Simulation summary

| Compound | Symmetry | Theory | Remark | Result |
|---|---|---|---|---|
| YMn2As2 | I4/mmm | r2SCAN | - | volume of the conventional unit cell 190.3 Å³; number of formula units Z 2; volume per atom 19.03 Å³ |
| ScInS2Se | P2/m | PET-OMat-S (machine-learned potential) | - | unit-cell volume (Z = 1) 118.6 Å³ |
| Fr2YInI6 | Fm-3m | r²SCAN+D3(BJ)-ATM | - | conventional cell volume (40 atoms) 1990 Å³ |
| Hf2CuC | Cmcm | r2SCAN | - | unit cell volume 238.9 Å³; number of atoms in the cell 16 |
| PoTeSe4 | P2/m | LDA | - | cell volume (Z = 2) 322.4 Å³ |
| NaGaAs | C2/m | B3LYP | - | volume of the unit cell (Z = 4) 292.8 Å³ |
| Y5Ir2 | C2/c | CHGNet 0.3.0 (machine-learned potential) | - | unit cell volume 735.4 Å³; number of formula units Z 4 |
| NaLaS4 | I422 | r2SCAN | - | unit cell volume 265.0 Å³; number of atoms in the cell 12 |
| GdCo2B2 | I4/mmm | PBEsol | - | unit-cell volume 116.5 Å³; number of formula units Z 2 |
| Ni4AuAl3 | P4/mmm | PET-OMat-S (machine-learned potential) | - | unit cell volume 100.5 Å³; number of formula units Z 1; volume per atom 12.56 Å³ |
| Ag2SrSnCl6 | R3 | r²SCAN+SOC | - | volume of the unit cell (hexagonal axes, Z = 3) 831.5 Å³ |
| CaMnSb3 | Pbcm | r2SCAN | - | volume of the conventional unit cell (20 atoms) 515.8 Å³ |
| Ba5Mg | P4/mmm | r²SCAN+D3(BJ) | - | unit cell volume (6 atoms) 343.5 Å³; volume per atom 57.26 Å³ |
| K3BaCl5 | Pmm2 | r2SCAN | - | volume of the conventional unit cell 843.2 Å³; number of atoms in the cell 27 |
| ZrS | C2/m | r2SCAN | - | unit-cell volume (Z = 10) 395.2 Å³ |
| NaGaW2O8 | P-3m1 | HSE06 | - | unit cell volume 178.3 Å³; number of formula units Z 1 |
| Ru | Fm-3m | GFN1-xTB (tight binding) | - | unit cell volume 56.27 Å³; number of atoms in the cell 4 |
| Co2NiCuAl4 | Pmm2 | HSE06 | - | unit cell volume 93.89 Å³; number of atoms in the cell 8 |
| MgYNi2Bi2 | P-3m1 | PET-OMat-S (machine-learned potential) | - | volume of the conventional unit cell 122.7 Å³; number of formula units Z 1 |
| Na2In2SiS6 | Cc | MS2 | - | conventional cell volume (Z = 4) 1107 Å³ |
| AlB2P2As | I-4m2 | SevenNet-0 (machine-learned potential) | - | volume of the conventional unit cell (12 atoms) 180.9 Å³ |
| HfWSe4 | P2/m | r²SCAN+rVV10 | - | unit-cell volume 134.7 Å³; number of atoms in the cell 6 |
| Cu2Au | Cmcm | r2SCAN | - | volume of the unit cell (12 atoms) 162.9 Å³ |
| La2MoO6 | Ccce | r²SCAN+rVV10 | - | cell volume 533.2 Å³; number of atoms in the cell 36 |
| VFe2 | I4/mmm | r2SCAN | doubtful | cell volume (Z = 2) 73.60 Å³; volume per atom 12.27 Å³ |
| Co6PdNi5 | Immm | r2SCAN | - | unit-cell volume 265.7 Å³; number of formula units Z 2 |
| CuICl | P-1 | r²SCAN+rVV10 | - | unit cell volume (Z = 2) 159.7 Å³ |
| CaMn2O4 | Fdd2 | r2SCAN | - | unit cell volume (56 atoms) 661.9 Å³ |
| In2Ga2As3Sb | Cm | PBEsol | - | unit cell volume (16 atoms) 429.0 Å³ |
| AgHg2Ga | R3m | PET-MAD-S 1.6 (machine-learned potential) | - | unit-cell volume (hexagonal axes, 12 atoms) 251.4 Å³ |
| Sc4ZnGa | P-6m2 | r2SCAN | - | volume of the unit cell (6 atoms) 122.3 Å³ |
| CaMnO3 | Pnma | r2SCAN | - | unit cell volume (20 atoms) 204.8 Å³ |